Computed values

chalcopyrite CuGaSe2 by HSE06 hybrid DFT → net magnetisation 0.00 μB per formula unit
PdCoPt3Ni3 (P-4m2) by revPBE (remark: another spin order may be lower) → magnetic moment 5.70 μB/formula unit